Computed values

Formula & Symmetry & Method & Conventional cell volume (12 atoms) [Å³] \\
\hline
ScMo2AlC2 & P63/mmc & r2SCAN & 152.8 \\